triclinic C8H22N8NiO10 in P-1, triclinic / r2SCAN+rVV10 / energy above hull: 110 meV/atom / cohesive energy: 4.40 eV/atom / density: 1.93 g/cm³
rhombohedral Li4BeN2 in R-3m, rhombohedral / r2SCAN / energy above hull: 0.0 meV/atom / cohesive energy: 3.51 eV/atom / density: 1.66 g/cm³
B2 LaMg / r2SCAN / energy above hull: 0.0 meV/atom / cohesive energy: 2.95 eV/atom / density: 4.30 g/cm³
triclinic C10H17Cl3CuN4O in P-1, triclinic / r2SCAN+rVV10 / energy above hull: 202 meV/atom / cohesive energy: 4.36 eV/atom / density: 1.65 g/cm³
CrSbSe3 in P21/m / r2SCAN+rVV10 / energy above hull: 46 meV/atom / cohesive energy: 3.47 eV/atom / density: 5.63 g/cm³ / formation energy with spin-orbit coupling: -0.535 eV/atom
monoclinic Na2LiCeF8 in P2/m, monoclinic / r2SCAN / energy above hull: 56 meV/atom / cohesive energy: 4.40 eV/atom / density: 3.68 g/cm³
Cd2AsCl2 in P21/c / r2SCAN+rVV10 / energy above hull: 3 meV/atom / cohesive energy: 2.58 eV/atom / density: 4.83 g/cm³
trigonal Cs2LiPuBr6 in P-3m1, trigonal / r2SCAN+U / energy above hull: 11 meV/atom / density: 4.56 g/cm³
Ba3CuPtO6 in C2/c / r2SCAN+U / energy above hull: 0.0 meV/atom / density: 7.38 g/cm³ / formation energy with spin-orbit coupling: -2.114 eV/atom
orthorhombic YPSe in Pnma, orthorhombic / r2SCAN / energy above hull: 0.0 meV/atom / cohesive energy: 5.00 eV/atom / density: 5.07 g/cm³
monoclinic Rb4AcNp3O12 in C2/m, monoclinic / r2SCAN+U / energy above hull: 29 meV/atom / density: 7.17 g/cm³
monoclinic Mg4Mn5Te3O18 in C2/c, monoclinic / r2SCAN+U / energy above hull: 44 meV/atom / density: 4.85 g/cm³ / formation energy with spin-orbit coupling: -2.033 eV/atom
monoclinic C8H8ClNO2 in P21, monoclinic / r2SCAN+rVV10 / energy above hull: 255 meV/atom / cohesive energy: 4.88 eV/atom / density: 1.58 g/cm³
Li2Mn5(PO4)4 in P-1 / r2SCAN+U / energy above hull: 34 meV/atom / density: 3.38 g/cm³
monoclinic Rb3GaSe3 in C2/m, monoclinic / r2SCAN+rVV10 / energy above hull: 7 meV/atom / cohesive energy: 3.21 eV/atom / density: 3.86 g/cm³
tetragonal LiMgPdF6 in P42nm, tetragonal / r2SCAN / energy above hull: 36 meV/atom / cohesive energy: 4.03 eV/atom / density: 4.17 g/cm³
monoclinic CoMn3(PO4)4 in Pm, monoclinic / r2SCAN+U / energy above hull: 27 meV/atom / density: 3.68 g/cm³
monoclinic SrCaGa in C2/m, monoclinic / r2SCAN / energy above hull: 47 meV/atom / cohesive energy: 2.57 eV/atom / density: 3.26 g/cm³
monoclinic Na2Cu2Zr3S8 in C2/m, monoclinic / r2SCAN / energy above hull: 0.0 meV/atom / cohesive energy: 4.87 eV/atom / density: 3.78 g/cm³
rhombohedral KBe2VF8 in R-3, rhombohedral / r2SCAN+U / energy above hull: 19 meV/atom / density: 2.84 g/cm³
rhombohedral Gd4Si3S12 in R3c, rhombohedral / r2SCAN / energy above hull: 15 meV/atom / cohesive energy: 5.06 eV/atom / density: 4.48 g/cm³; vs observed: Gd4Si3S12 (monoclinic, P21/c): density 4.185 g/cm³ (single crystal, calculated from X-ray cell)
orthorhombic potassium arsenite in Pbcm, orthorhombic / r2SCAN / energy above hull: 0.0 meV/atom / cohesive energy: 4.02 eV/atom / density: 3.37 g/cm³
SrSnOTe in Pnma / r2SCAN+rVV10 / energy above hull: 57 meV/atom / cohesive energy: 4.43 eV/atom / density: 5.63 g/cm³ / formation energy with spin-orbit coupling: -1.732 eV/atom
K2Ni3F8 in C2/m / r2SCAN+U / energy above hull: 59 meV/atom / density: 3.50 g/cm³
orthorhombic NaMoH2F8 in Cccm, orthorhombic / r2SCAN+U / energy above hull: 0.0 meV/atom / density: 2.89 g/cm³
triclinic Li8OsO6 in P-1, triclinic / r2SCAN / energy above hull: 46 meV/atom / cohesive energy: 4.35 eV/atom / density: 4.52 g/cm³ / formation energy with spin-orbit coupling: -1.837 eV/atom
tetragonal Cs3Cd2Cl7 in I4/mmm, tetragonal / r2SCAN+rVV10 / energy above hull: 0.0 meV/atom / cohesive energy: 3.13 eV/atom / density: 3.90 g/cm³
trigonal Na3OsO5 in P3121, trigonal / r2SCAN / energy above hull: 0.0 meV/atom / cohesive energy: 4.39 eV/atom / density: 4.80 g/cm³ / formation energy with spin-orbit coupling: -1.556 eV/atom
rhombohedral K2LiSnF6 in R-3m, rhombohedral / r2SCAN / energy above hull: 80 meV/atom / cohesive energy: 4.05 eV/atom / density: 3.29 g/cm³ / formation energy with spin-orbit coupling: -2.866 eV/atom
CaBr2·6H2O in P321 / r2SCAN+rVV10 / energy above hull: 0.0 meV/atom / cohesive energy: 3.67 eV/atom / density: 2.33 g/cm³; vs observed: density 2.29 g/cm³ (298 K)
cubic K4AgMg3F12 in Im-3m, cubic / r2SCAN / energy above hull: 35 meV/atom / cohesive energy: 4.26 eV/atom / density: 3.45 g/cm³
tetragonal Fr4PuO5 in I4, tetragonal / r2SCAN+U / energy above hull: 8 meV/atom / density: 7.79 g/cm³